- fluorite CaF2(111) on top of trigonal ZrS2(0001): r2SCAN+rVV10 work per unit area to separate the interface into two free surfaces 0.290 J/m², smallest cross-interface atomic separation 3.24 Å, interface dipole Δ 0.429 eV
- tetragonal PdHg(101) on top of rhombohedral ZnPtF6(01-12): r2SCAN+rVV10 (remark: this method failed a lab check: work of separation) work per unit area to separate the interface into two free surfaces 0.575 J/m²
- Al(111) on TaN(11−20) (ε-TaN structure): r2SCAN+rVV10 (remark: this method failed its lab check) reversible work per unit area to separate the interface into two free surfaces 1.92 J/m², W_adh (upper limit 2 × metal surface energy) 1.92 J/m²
- hexagonal Ru(0001) on top of cubic CdTe(110): r2SCAN+rVV10 (remark: this method failed a lab check: work of separation) work per unit area to separate the interface into two free surfaces 1.69 J/m²
- R-3m La2GeI2(0001) on P-421m BaS3(101): r2SCAN+rVV10 work per unit area to separate the interface into two free surfaces 0.215 J/m², smallest cross-interface atomic separation 3.43 Å, interface dipole Δ 0.115 eV
- cubic KCl(100) on top of tetragonal Rb2CaH4(001): r2SCAN+rVV10 work per unit area to separate the interface into two free surfaces 0.393 J/m², smallest cross-interface atomic separation 2.87 Å, interface dipole Δ 0.685 eV
- fcc Pd(111) on top of hexagonal WN(0001), coincidence cell 3: r2SCAN+rVV10 work per unit area to separate the interface into two free surfaces 5.43 J/m², smallest cross-interface atomic separation 2.45 Å, work function difference (film minus the substrate) -0.0381 eV
- tetragonal Zr9S2(001) on top of hexagonal CdS(11-20): r2SCAN+rVV10 (remark: this method failed a lab check: work of separation) work per unit area to separate the interface into two free surfaces 3.09 J/m²
- delafossite PtCoO2(0001) on top of MAX-phase Zr2InN(0001): r2SCAN+rVV10 work per unit area to separate the interface into two free surfaces 7.44 J/m², smallest cross-interface atomic separation 2.52 Å, work function difference (film minus the substrate) 0.593 eV
- tetragonal TiAlN2(001) [rock salt (100)] on top of hexagonal CdS(10-10): r2SCAN+rVV10 (remark: this method failed a lab check: work of separation) work per unit area to separate the interface into two free surfaces 1.03 J/m²
- tetragonal Mn3Ga(001) on top of tetragonal InGaP2(100) [zincblende (110)]: r2SCAN+rVV10 (remark: this method failed a lab check: work of separation) work per unit area to separate the interface into two free surfaces 2.18 J/m²
- monoclinic Nb2O5(111) on top of orthorhombic Ba2ZnSb2(010): r2SCAN+rVV10 work per unit area to separate the interface into two free surfaces 0.94 J/m², smallest cross-interface atomic separation 2.59 Å, interface dipole Δ 1.63 eV